Simulation summary

DFT (r2SCAN) predicts that CuInGa₄Se₈ in P-42m has a unit cell volume of 345.6 Å³ and a number of atoms in the cell of 14.

DFT (r2SCAN) predicts that Pt₄Ag₇ in Cm has a unit cell volume (22 atoms) of 360.6 Å³.

r²SCAN+rVV10 gives Ni₂SbTe₂ in P6₃/mmc a volume of the unit cell of 208.3 Å³ and a number of formula units Z of 2.

DFT-PBEsol predicts that Zr₂TiGeO₈ in Imm2 has a cell volume (Z = 2) of 271.6 Å³.

r²SCAN+rVV10 gives Zr₃Cd₄ in I4/mmm a unit-cell volume of 297.1 Å³ and a number of atoms in the cell of 14.

r²SCAN+rVV10 gives TlZnAsS₃ in Cmce a conventional cell volume (48 atoms) of 1124 Å³.

r²SCAN+SOC gives Rh2CuSi in Fm-3m a unit cell volume of 199.1 Å³ and a number of atoms in the cell of 16.

PET-OMat-S (machine-learned potential) predicts that ordered In₀.₇₅Ga₀.₂₅Sb in P-43m has a cell volume V (8 atoms) of 279.0 Å³ and a volume per atom of 34.87 Å³.

r²SCAN+U gives Cr3W2O10 in P42nm a unit-cell volume (Z = 2) of 315.3 Å³ and a volume per atom of 10.51 Å³.

DFT (r2SCAN) gives Cs₂OsO₂F₄ in C2/m a unit cell volume of 338.8 Å³ and a number of atoms in the cell of 18.

MACE-MPA-0 (machine-learned potential) predicts that SrSnZr₂O₆ in Pmm2 has a cell volume V (Z = 1) of 150.3 Å³ and a volume per atom of 15.03 Å³.

DFT-PBEsol gives BaSrZrTiO₆ in Pmm2 a cell volume of 133.9 Å³, a number of formula units Z of 1 and a volume per atom of 13.39 Å³.

DFT-PBEsol predicts that Ti₄CrN₄ in I4/m has a unit cell volume (18 atoms) of 176.6 Å³ and a volume per atom of 9.810 Å³.

MACE-MPA-0 (machine-learned potential) predicts that Al₅As₃Sb₂ in R3m has a unit cell volume (hexagonal axes) of 770.3 Å³ and a number of formula units Z of 3.

r²SCAN+rVV10 gives Na₃InBr₄ in P2/c a volume of the unit cell (Z = 2) of 453.6 Å³ and a volume per atom of 28.35 Å³.

DFT-PBEsol gives Ag₂ZnSnS₃Te in Cm a cell volume of 385.5 Å³ and a number of atoms in the cell of 16.

DFT (r2SCAN) gives TiMo in Cmmm a cell volume V of 63.43 Å³ and a number of formula units Z of 2.

DFT (r2SCAN) predicts that Cu₉Zn₂Ga in P4/mmm has a unit cell volume (Z = 1) of 143.9 Å³.

r²SCAN+rVV10 predicts that cesium dibromochloride in P2/m has a unit-cell volume (Z = 12) of 1745 Å³.

vdW-DF-cx predicts that chalcopyrite silver indium sulfide in I-42d has a volume of the conventional unit cell (16 atoms) of 386.7 Å³ and a volume per atom of 24.17 Å³.

r²SCAN+SOC gives CsCl-type CdLa in Pm-3m a unit-cell volume of 60.76 Å³ and a number of atoms in the cell of 2.

DFT (r2SCAN) predicts that KGaH₂ in Cmcm has a unit cell volume (Z = 4) of 287.7 Å³.

PET-OMAD-S (machine-learned potential) predicts that Si₅Ge₃ in P-43m has a unit cell volume of 167.1 Å³ and a number of formula units Z of 1.

LAK gives lead germanate in P3 a conventional cell volume (57 atoms) of 1025 Å³.